First-principles data

We ran r²SCAN on Zr4GaPN2 [P-6m2] and found that its cell volume is 125.5 Å³ and its number of formula units Z is 1.
When MgZn3O4 (magnesium zinc oxide) [Pmm2] is calculated with r²SCAN, the cell volume (8 atoms) is 94.38 Å³.